DFT results

## Cu2ZnSiSeS3 (space group #8)
DFT (r2SCAN) results
volume of the unit cell (Z = 2): 298.2 Å³

## Heusler Co2FeGe (space group Fm-3m)
RPBE results
volume of the unit cell: 194.4 Å³
number of formula units Z: 4

## Cs2LiLaSb2 (space group #72)
DFT (r2SCAN) results
volume of the unit cell: 1028 Å³
number of atoms in the cell: 24

## ordered MnSi0.5Ge0.5 (space group #4)
DFT-PBEsol results
volume of the unit cell (8 atoms): 94.55 Å³
volume per atom: 11.82 Å³

## MoCoSi (space group #216)
DFT-PBE results
volume of the unit cell (12 atoms): 170.5 Å³

## Pt3Au2 (space group #166)
PET-OMat-S (machine-learned potential) results
volume of the unit cell (hexagonal axes, Z = 3): 246.5 Å³

## BaPd2In2 (space group #139)
DFT (r2SCAN) results
volume of the unit cell (Z = 4): 496.0 Å³
volume per atom: 24.80 Å³

## Co3O4 (space group #12)
r2SCAN+U+rVV10 results
volume of the unit cell (14 atoms): 156.7 Å³

## MoZr2N (space group Immm)
MACE-MPA-0 (machine-learned potential) results
volume of the unit cell (8 atoms): 134.8 Å³
volume per atom: 16.85 Å³

## Cs2(N3)Cl (space group #127)
r2SCAN+rVV10 results
volume of the unit cell: 302.4 Å³
number of formula units Z: 2

## NbMoAs2 (space group #44)
PET-OMat-S (machine-learned potential) results
volume of the unit cell (8 atoms): 136.9 Å³

## HfZrNb2Sn2 (space group Fmm2)
r2SCAN+D3(BJ)-ATM results
volume of the unit cell (24 atoms): 500.7 Å³